{"compound": "monoclinic Ag3(AsO4)2", "space_group": "P21/c", "method": "r²SCAN", "bulk modulus B0 [GPa]": 74}
{"compound": "monoclinic GaBr2I", "space_group": "C2/m", "system": "under 6 GPa pressure", "method": "HSE06+BSE", "exciton binding energy (lowest direct state) [eV]": 0.589, "refractive index at λ = 589 nm from the Bethe–Salpeter equation": 2.403}
{"compound": "orthorhombic YPt2Ge", "space_group": "Cmcm", "method": "r²SCAN", "second-order elastic constant C44 [GPa]": 50.7, "second-order elastic constant C55 [GPa]": 74.4, "second-order elastic constant C66 [GPa]": 78.6}
{"compound": "orthorhombic BaSrSn", "space_group": "Pnma", "method": "r²SCAN", "bulk modulus B0 [GPa]": 26}